Computed values

compound  symmetry  method  remark  result
Ba2CrNbO6 (barium chromium niobium oxide)  Fm-3m  MACE-MPA-0 (machine-learned potential)  not the ground state  unit-cell volume 546.4 Å³; number of atoms in the cell 40
SrLaTiO4 (strontium lanthanum titanium oxide)  Aem2  r²SCAN+U  -  unit cell volume (Z = 4) 392.8 Å³; volume per atom 14.03 Å³
Ti3V10O16 (titanium vanadium oxide)  R-3m  r²SCAN+U  -  unit cell volume (hexagonal axes) 936.1 Å³; number of formula units Z 3
Ag5Se3  P-1  r2SCAN  -  unit cell volume 345.6 Å³; number of atoms in the cell 16
Ca3Rh4Ge4  Immm  r2SCAN  -  volume of the conventional unit cell 428.8 Å³; number of formula units Z 2; volume per atom 19.49 Å³
RuCuAl intermetallic  F-43m  PBEsol  -  unit cell volume 176.1 Å³; number of formula units Z 4; volume per atom 14.68 Å³
YPt2Au3 intermetallic  Imm2  MACE-MPA-0 (machine-learned potential)  -  unit cell volume 226.9 Å³; number of formula units Z 2
K2La2USe5 (potassium lanthanum uranium selenide)  R-3m  r2SCAN  -  volume of the conventional unit cell (hexagonal axes, Z = 3) 928.2 Å³
SrGa3 intermetallic  Pm-3m  PBE+D3(BJ)  -  volume of the unit cell (Z = 1) 89.12 Å³
TlNaKPO4  I-4  SevenNet-l3i5 (machine-learned potential)  -  conventional cell volume 267.6 Å³; number of formula units Z 2
GdSb2 (gadolinium antimonide)  P4/nmm  PET-OMat-S (machine-learned potential)  -  volume of the conventional unit cell 170.5 Å³; number of atoms in the cell 6; volume per atom 28.42 Å³
Sc3InN2 (scandium indium nitride)  P63/mmc  r²SCAN+rVV10  -  conventional cell volume 180.2 Å³; number of formula units Z 2